Computed values

According to PET-OMAD-S (machine-learned potential), Na3AgBr4 (Pm-3m) has a unit-cell volume of 199.2 Å³ and a number of formula units Z of 1.
At the PBEsol level, LaTaO4 (I-4m2) shows a unit-cell volume of 192.0 Å³, a number of formula units Z of 2 and a volume per atom of 16.00 Å³.
According to PET-OMat-S (machine-learned potential), La3Ir2 (R-3) has a unit-cell volume (hexagonal axes, Z = 9) of 1213 Å³ and a volume per atom of 26.95 Å³.
At the r²SCAN+D3(BJ) level, AsSe2 (R-3m) shows a unit-cell volume (hexagonal axes) of 415.6 Å³ and a number of formula units Z of 6.
At the r²SCAN+rVV10 level, Cs2NaTcBr6 (Fm-3m) shows a unit-cell volume of 1267 Å³, a number of atoms in the cell of 40 and a volume per atom of 31.67 Å³.
At the r2SCAN level, SrLa2AlO (P4/mmm) shows a unit-cell volume (Z = 1) of 130.3 Å³ and a volume per atom of 26.06 Å³.
According to r2SCAN, Nb3S4 (P6_3/m) has a unit-cell volume of 273.3 Å³ and a number of formula units Z of 2.
At the PBE+U level, LiNiSbO4 (Imma) shows a unit-cell volume (Z = 4) of 323.1 Å³.
According to r2SCAN, Y2In3Ga3P8 (P3m1) has a unit-cell volume (16 atoms) of 398.3 Å³.
According to MACE-MPA-0 (machine-learned potential), Nb2Ru (P4/mmm) has a unit-cell volume of 100.8 Å³, a number of atoms in the cell of 6 and a volume per atom of 16.80 Å³.
According to SevenNet-0 (machine-learned potential), alpha-HAlO2 has a unit-cell volume of 120.2 Å³, a number of atoms in the cell of 16 and a volume per atom of 7.515 Å³.
According to PBE, gallium antimonide has a unit-cell volume (8 atoms) of 240.1 Å³.
According to PBEsol, Cd2SeTe (R3m) has a unit-cell volume (hexagonal axes) of 374.8 Å³ and a number of formula units Z of 3.
According to PET-MAD-S 1.6 (machine-learned potential), HgTlInSnBr4 (Cm) has a unit-cell volume of 533.2 Å³ and a number of formula units Z of 2.
According to r2SCAN, TaRh (P4/mmm) has a unit-cell volume of 31.22 Å³, a number of formula units Z of 1 and a volume per atom of 15.61 Å³.
According to PET-OMAD-S (machine-learned potential), Ta2ZrN3 (P-62m) has a unit-cell volume of 69.47 Å³, a number of formula units Z of 1 and a volume per atom of 11.58 Å³.
According to PBEsol, NaAgZnS2 (P3m1) has a unit-cell volume (5 atoms) of 97.79 Å³.
According to r²SCAN+rVV10, Li3As4O12 (P-1) has a unit-cell volume (Z = 2) of 365.6 Å³ and a volume per atom of 9.620 Å³.
At the BEEF-vdW level, Li9NTe3 (Pm-3m) shows a unit-cell volume of 226.0 Å³, a number of formula units Z of 1 and a volume per atom of 17.39 Å³.
At the r²SCAN+U level, Cu8Cr4Ge7O24 (P2/m) shows a unit-cell volume (43 atoms) of 447.6 Å³.
At the PBE level, SnSi7 (R3m) shows a unit-cell volume (hexagonal axes) of 531.1 Å³ and a number of formula units Z of 3.
At the MACE-MPA-0+D3(BJ) (machine-learned potential) level, Mg3Hf2TiIr3Ga3 (Imm2) shows a unit-cell volume (Z = 2) of 372.8 Å³.
At the HSE06 level, NaMg2InSeS3 (Cm) shows a unit-cell volume of 407.8 Å³ and a number of formula units Z of 2.
At the optB88-vdW level, Ag2FeBr4 (Cmmm) shows a unit-cell volume of 364.1 Å³ and a number of atoms in the cell of 14.